First-principles data

[HSE06] Na4O6 (No. 9): size of the largest magnetic moment inside any oxygen atomic sphere = 0.29 μ_B
[r2SCAN+rVV10] I-42d ZnSiAs2(110) on P-4m2 AlGaAs2(112) [zincblende (110)], fit 3: interfacial work of separation = 1.77 J m⁻², closest approach of atoms across the junction = 2.39 Å, interface dipole potential step = 0.11 eV
[PBEsol] (010) Ga2CuBa3 surface (No. 15): work function φ = 1.9 eV
[r2SCAN+rVV10 and HSE06] C10H8MnO6 (No. 15): strongest infrared line wavenumber = 1562 cm^-1, intensity of the strongest IR band = 1744 km/mol, total integrated IR intensity = 7773 km/mol, highest polar longitudinal optical phonon frequency = 3208 cm^-1